[DFT-r2SCAN] rubidium lithium sulfate (RbLiSO4) in P21/c: modulus of rigidity = 14.2 GPa, Young's modulus = 37.5 GPa, Poisson's ratio ν = 0.32, density ρ = 2.98 g/cm^3, bulk modulus B = 34.1 GPa, universal anisotropy index A^U = 0.46
[r²SCAN+rVV10 shifted to the HSE06 gap] scandium oxyiodide (ScOI) in C2/m: RI (589 nm, ⊥ bc plane) = 2.21, real part of the refractive index for E ∥ b at 589 nm = 2.21, refractive index n_c at 589 nm = 2.31
[DFT-r2SCAN] Y2Ni2Si2C in C2/m: average volume per atom = 15.5 Å3/atom
[DFT-r2SCAN] KBa2Nb4O12 in I4/mmm: transport spin polarisation P_t (negative for minority spin) = 0.00 %, ω_p,min over all directions = 2.74 eV, largest principal plasma frequency = 2.87 eV, electron mean free path–resistivity product λρ_0 = 32.4 10⁻¹⁶ Ω m², ρ_0λ along the optimal transport axis = 31.5 10⁻¹⁶ Ω m², ρλ along the worst axis = 32.8 10⁻¹⁶ Ω m²
[DFT-r2SCAN] ScTaNb4 in P-1: C44 = 37.8 GPa, C55 = 27.0 GPa, C66 = 28.0 GPa, C14 = 10.4 GPa, C15 = -5.2 GPa, C16 = 1.6 GPa
[mBEEF] vanadium dioxide (VO2) in Cmcm, (001) in-plane biaxial strain of +2.25%: calculated bandgap energy = 0.00 eV; vs experiment: unstrained VO2 (monoclinic M1, P21/c): band gap = 0.7 eV (approximate, insulating phase below 68 C)
[DFT-r2SCAN] FeNi3 in R-3m: density of electronic states at ε_F = 0.86 per eV per atom
[r²SCAN+rVV10 with HSE06 band edges] orthorhombic molybdenum trioxide (100)/monoclinic hafnium trisulfide (001) interface: E_v(film) - E_v(substrate) = -2.52 eV, E_c(film) - E_c(substrate) = -1.26 eV
[DFT-r2SCAN] spinel Yb2MnS4: Yb 5d projected DOS at the Fermi level (states/eV per Yb atom) = 0.033, Yb 4f projected DOS at the Fermi level (states/eV per Yb atom) = 1.93, Mn 3d projected DOS at the Fermi level (states/eV per Mn atom) = 0.17, S 3p projected DOS at the Fermi level (states/eV per S atom) = 0.24
[r²SCAN+rVV10] K2Ag8MnAl5F28 in P4/m: average volume per atom = 12.6 Å3/atom
[DFT-r2SCAN] ScNi2Ge2Si in I4/mmm: CIE 1976 lightness = 77, CIELAB a* (+ red, − green) = -1, b* = 2, metric chroma C*_ab = 2
[RPA] La5Si3 in I4/mcm, using the r²SCAN-relaxed structure: formation energy from the elements = -0.61 eV atom⁻¹
[DFT-r2SCAN] KV2TeO8 in C2/m: V 3d projected DOS at the Fermi level (states/eV per V atom) = 0.38, Te 5s projected DOS at the Fermi level (states/eV per Te atom) = 0.53, Te 5p projected DOS at the Fermi level (states/eV per Te atom) = 0.008, O 2p projected DOS at the Fermi level (states/eV per O atom) = 0.11
[DFT-PBEsol] TiIrAl3 in P3m1: min. optical phonon freq. at Γ (imag. as negative) = 124.4 cm-1
[DFT-r2SCAN] Y4Ga3 in R-3: calculated bandgap energy = 0.00 eV
[DFT-r2SCAN] CuRuTeO6 in C2/c: vibrational free energy F_vib at T = 50 K = 67 meV atom⁻¹, vibrational free energy F_vib at T = 100 K = 65 meV atom⁻¹, vibrational free energy F_vib at T = 200 K = 56 meV atom⁻¹, vibrational free energy F_vib at T = 298 K = 40 meV atom⁻¹, vibrational free energy F_vib at T = 600 K = -45 meV atom⁻¹, vibrational free energy F_vib at T = 1000 K = -214 meV atom⁻¹
[DFT-r2SCAN] Fe2CrAl in P4mm: ρλ along the worst axis = 32.0 ×10⁻¹⁶ Ω m²
[DFT-r2SCAN] AlB2-type BaGa2: ħω_ph at 50% of cumulative ρ(77 K) = 9.6 meV
[DFT-r2SCAN] Sr3Mg2Au3In in Amm2: density of electronic states at ε_F = 0.56 per eV per atom
[r²SCAN + spin-orbit coupling] LiSiH6I in P1: valence-band spin-splitting energy = 4 meV, α (VB spin splitting) = 0.10 eV Å, conduction-band spin splitting = 0.00 meV
[r²SCAN+U] CoWO3F2 in Cmcm: C11 = 265 GPa, C12 = 76.4 GPa, C13 = 70.3 GPa, C22 = 149 GPa, C23 = 88.5 GPa, C33 = 117 GPa
[DFT-r2SCAN] Hf2ZrNi4As4 in Pm: C44 = 79.3 GPa, C55 = 60.0 GPa, C66 = 77.2 GPa, C15 = -5.4 GPa, C25 = -3.5 GPa, C35 = -10.9 GPa
[r²SCAN+rVV10] C8H4F3N in P21/c: ΔE(VB1–VB2) = 0.00 eV
[DFT-r2SCAN] LaMg2Zn2In2 in R-3m: main component V_zz of the EFG tensor at La = 1.27 ×10²¹ V/m², EFG asymmetry (La) = 0.00, absolute value of the nuclear quadrupole coupling constant of lanthanum = 6.35 MHz, highest nuclear quadrupole resonance frequency of lanthanum = 1.36 MHz, main component V_zz of the EFG tensor at Mg = -0.68 ×10²¹ V/m², EFG asymmetry (Mg) = 0.00
[DFT-r2SCAN] cubic ReO3 in Pm-3m: main component V_zz of the EFG tensor at Re = 0.00 ×10²¹ V/m², main component V_zz of the EFG tensor at O = 4.80 ×10²¹ V/m², EFG asymmetry (O) = 0.00, absolute value of the nuclear quadrupole coupling constant of oxygen = 2.97 MHz, highest nuclear quadrupole resonance frequency of oxygen = 0.892 MHz
[DFT-r2SCAN] molybdenum diphosphide (MoP2) in Cmc21, under 6 GPa: density of states within about 0.2 eV of the Fermi energy = 0.153 states/eV per atom
[DFT-r2SCAN] Gd6C3Cl5 in C2/m: C11 = 143 GPa, C12 = 24.7 GPa, C13 = 14.7 GPa, C22 = 144 GPa, C23 = 29.8 GPa, C33 = 72.1 GPa
[DFT-HSE06] ferroelectric orthorhombic hafnia, Ti–Sr defect pair (Ti_Hf–Sr_Hf): complex binding energy (energy cost of separating the pair) for Fermi energy at mid-gap = 0.30 eV, complex binding energy (energy cost of separating the pair) for Fermi energy at the conduction band edge = -0.65 eV
[DFT-HSE06] Pb5Te4Se in I4/mmm: HSE06 Fermi surface complexity factor for electrons = 4.4, effective mass m* of electrons along the axis of smallest mass from the HSE06 hybrid functional = 0.05 m_e, effective mass m* of electrons along the axis of largest mass from the HSE06 hybrid functional = 0.05 m_e, smallest HSE06 direct gap between the first and second conduction bands near the band edge = 0.36 eV, assured HSE06 conduction-band complexity factor = 4.4, assured DOS mass m_d* for electrons from HSE06 = 0.14 m_e
[DFT-PBEsol] MgCeCo2P2 in P-3m1: min. optical phonon freq. at Γ (imag. as negative) = 117.4 cm-1
[DFT-r2SCAN] (100) Cs2AgF4 surface in Cmce: E_surf = 0.13 J/m2
[DFT-r2SCAN] Cu2SnSe2S in Cmc21: formation energy from the elements = -0.35 eV atom⁻¹